Calculated properties

Compound  Space group  Method  Eu 5d orbital occupancy per atom  Eu 4f orbital occupancy per atom  Band center ε_4f − EF of occupied Eu states [eV]  Cd 4d orbital occupancy per atom  Band center ε_4d − EF of occupied Cd states [eV]  As 4s orbital occupancy per atom
EuMgCdAs2  P3m1  r2SCAN  1.6  6.9  -0.38  10  -9.91  1.6